Simulation summary

At the DFT (r2SCAN) level, triclinic ZnAl2Se3S in No. 1 (calculated at 300 K) shows a lattice contribution to the thermal conductivity along a within one grain of size 100 nm of 4.2 W/m·K, a b-axis κph within one 100 nm crystallite of 4.2 W/m·K and a c-axis κph within one 100 nm crystallite of 4.8 W/m·K.
According to r2SCAN+rVV10 with HSE06 band edges, Zr on La's site in KLaS2 in R-3m (remark: further charges may be stable) has a ZPL energy for hole capture by the 0 charge state of 2.73 eV, a reorganization energy for hole capture by the q = 0 defect of 0.43 eV, an avg. phonon energy (h⁺ capture at q = 0) of 32 meV, a lower limit of the Huang-Rhys parameter for hole capture at q = 0 of 13.5, a crossing-point barrier for nonradiative multiphonon hole capture by the center in charge state 0 of 3.05 eV and an emission peak energy for radiative hole capture in charge state 0 of 2.30 eV.